Crystal	Space group	Functional	Conventional cell volume (Z = 8) [Å³]
SrCrTiO6 (strontium chromium titanium oxide)	P-1, #2	r2SCAN	973.4